Calculated properties

Task: estimate the r2SCAN+rVV10 result for C5H5AgO4 [C2/c].
Answer: electrons per atom (filled shells, Ag 4d) 9.9, band centre from the valence band top (filled shells, Ag 4d) -2.18 eV, electrons per atom (filled shells, H 1s) 0.7, band centre from the valence band top (filled shells, H 1s) -6.25 eV, electrons per atom (filled shells, C 2p) 2.4 and band centre from the valence band top (filled shells, C 2p) -6.28 eV